DFT results

[SevenNet-0 (machine-learned potential)] AgCu3Al6 (P3m1): cell volume (10 atoms) = 157.5 Å³
[HSE06] SrLuCuTe3 (Pnma): cell volume (24 atoms) = 726.0 Å³
[PBEsol] cubic Laves phase TiBe2: cell volume = 259.7 Å³, number of atoms in the cell = 24
[r2SCAN] zinc-blende GaN (F-43m): cell volume = 93.59 Å³, number of formula units Z = 4
[PET-OMat-S (machine-learned potential)] trigonal Ta3Co7MoAl (P3m1): cell volume (12 atoms) = 155.7 Å³
[r2SCAN] CoNi2 (Pnma): cell volume = 127.1 Å³, number of atoms in the cell = 12
[r2SCAN+U] orthorhombic BiMnAlO5 (Pbam): cell volume (Z = 4) = 355.8 Å³
[PBEsol+U] LaFeO3 (Imma): cell volume (Z = 4) = 242.9 Å³, volume per atom = 12.14 Å³
[r2SCANh] Ag2ZnGeS4 (I-42m): cell volume (16 atoms) = 342.9 Å³, volume per atom = 21.43 Å³
[PBEsol] Sn2Si2CGe3 (Pmm2): cell volume = 169.5 Å³, number of formula units Z = 1
[EAM (force field)] monoclinic Co3Pt2Cu (C2/m): cell volume (Z = 2) = 146.3 Å³
[LDA] LaPdSn (F-43m): cell volume = 302.6 Å³, number of formula units Z = 4, volume per atom = 25.22 Å³
[PBEsol] GaAs (I-4m2): cell volume (4 atoms) = 90.87 Å³
[r2SCAN+rVV10] cubic AgTe3 (Im-3m): cell volume = 224.2 Å³, number of formula units Z = 2
[PBEsol] inverse Heusler Mn2CoSi (F-43m): cell volume (16 atoms) = 172.5 Å³
[SCAN+rVV10] monoclinic Ba2SiTe4 (P21/m): cell volume (Z = 2) = 522.9 Å³